formula  symmetry  system  method  remark  result
La₂Ni₄P₃  I4̄m2  neutral missing La atom, 36-atom cell, chemical potentials of the pure elements  DFT-HSE06  doubtful: it includes the strain energy of another functional's geometry  ΔEf 5.0 eV
glassy Ta₁₆Nb₁₂.₆O₇₁.₄  -  -  r2SCAN+rVV10  a learned potential made the glass  average Born effective charge of Nb 6.17 e; average Born effective charge of O -2.52 e; average Born effective charge of Ta 6.32 e
armstrongite (CaZrSi₆O₁₅·2H₂O)  -  -  DFT-r2SCAN  -  crystal density 2.56 g/cm^3
Zr₂MnIr  P4/mmm  -  DFT-r2SCAN  -  free-carrier plasma energy without interband screening 3.37 eV; lowest bare plasma energy over all polarisations 1.21 eV; lowest volume plasmon energy Ep 14.52 eV; −ε′/ε″ (633 nm) 0.24; solar energy absorption of an opaque layer 42 %; light transmittance τv of a 10 nm layer 25 %
ordered Ga₀.₂₅Al₀.₇₅P₀.₅Sb₀.₅  Amm2  -  PET-MAD-S 1.6 (machine-learned potential)  -  lowest q = 0 optical phonon frequency ν_opt (minus sign if imaginary) 49.66 cm⁻¹
Ti₄AsTe₅  C2/m  -  DFT-r2SCAN  -  single-crystal elastic constant C46 -4.5 GPa
ordered MoTa₀.₅Nb₀.₅C₂  Pmmm  -  PET-OMAD-S (machine-learned potential)  -  lowest q = 0 optical phonon frequency ν_opt (minus sign if imaginary) -74.93 cm⁻¹
Ag5Pd  R32  on the lattice of Ag5In  DFT-r2SCAN  -  mean nearest-neighbour distance 2.928 angstrom; ⟨d⟩ from the Pd site to its 12 NNs 2.936 angstrom
Hf3Mn8Al  P3m1  neutral Al-on-Mn antisite (next to 6 Mn), 36-atom cell, from the pure elements  SevenNet-0 (machine-learned potential)  -  ΔEf -0.3 eV
FeGe2F6  C2/c  -  DFT-HSE06  -  highest Fe on-site moment magnitude within atom-centered spheres 3.51 μB
Cs₃Cd₂PaO₆  P3̄m1  -  DFT-r2SCAN  -  5p orbital population per Cs atom (occupied states) 5.9; Cs 5p-band center vs. VBM (occupied states) -8.02 eV; 4d orbital population per Cd atom (occupied states) 9.9; Cd 4d-band center vs. VBM (occupied states) -7.31 eV; 6d orbital population per Pa atom (occupied states) 1.7; Pa 6d-band center vs. VBM (occupied states) -2.62 eV
CaVF₄  I4₁md  -  r2SCAN+U  -  Nv at room temperature 2.2e+21 per cm³; splitting between the top valence band and the next same-spin band 0.00 eV
MnTeO₄  Cmmm  -  DFT-r2SCAN  -  smallest spin wave velocity 5.5 km s⁻¹
LaAgSnTe₃  P2₁/m  -  r2SCAN+rVV10  -  shear modulus 21.4 GPa; Young's modulus (Y) 54.4 GPa; Poisson's ratio ν 0.27; crystal density 6.58 g/cm^3; bulk modulus −V(∂P/∂V) 37.3 GPa; universal anisotropy factor AU 1.2
SrPdSb  P63/mmc  Bi substituting for Sb, 1 in 8  BEEF-vdW  -  electronic DOS in a window of about ±0.4 eV centered on the Fermi energy 0.752 states/eV per atom
C₁₄H₁₈Ag₂Cl₄N₂  C2/m  under biaxial strain of +3% in the (001) plane, other dimensions fixed  DFT-r2SCAN  -  calculated bandgap energy 1.0 eV
LaAu₂Ag₂  I4/mmm  -  DFT-HSE06  -  lowest q = 0 optical phonon frequency ν_opt (minus sign if imaginary) 64.74 cm⁻¹
ZrTe₂S  P2₁/m  -  r2SCAN+D4  -  magnetization M 0.0 μ_B/atom
Ba₄La₄Cu₄O₉(BO₃)₃  Pmm2  -  r2SCAN+U  -  3d orbital population per Cu atom (occupied states) 9.4; centroid of the occupied Cu 3d PDOS (EF = 0) -3.95 eV; 2p orbital population per B atom (occupied states) 1.0; centroid of the occupied B 2p PDOS (EF = 0) -6.22 eV; 2p orbital population per O atom (occupied states) 5.0; centroid of the occupied O 2p PDOS (EF = 0) -4.10 eV
Ba₂Ag₇Ga₂  C2/m  -  DFT-r2SCAN  -  mean Ba Bader volume 28.1 Å3; mean Ag Bader volume 22.8 Å3; mean Ga Bader volume 20.4 Å3
Al₂O₃ (100) (β-gallia structure) covered by TiAl (101)  -  -  r2SCAN+rVV10  this method failed a lab check: a work of adhesion's change between two substrates  work of separation (WoS) 0.820 J m⁻²; work of adhesion (limited to the metal's work of cohesion) 0.825 J m⁻²; contact angle θ 127 deg
ordered Sn₀.₆Ge₀.₄S₂  P3̄m1  -  r2SCAN+rVV10  -  compression modulus 37 GPa
K₂Sr₃Br₈  C2/m  -  r2SCAN+rVV10  -  density of states effective mass for electrons 0.40 m_0; effective density of states in the conduction band at room temperature 6.4e+18 per cm³; E_CB2 − E_CB1 0.68 eV; hole effective mass 8.6 m_0; hole DOS effective mass 13 m_0; Nv at room temperature 1.2e+21 per cm³
TaWMo2C4  P3m1  -  DFT-PBEsol  -  elastic constant C33 885.4 GPa; elastic constant C44 234.8 GPa; polycrystalline Poisson's ratio ν (Hill average) 0.242; longitudinal acoustic velocity (polycrystalline average) 7.449 km s⁻¹; shear sound speed (polycrystalline) 4.345 km s⁻¹; Debye temperature (elastic) 656.1 K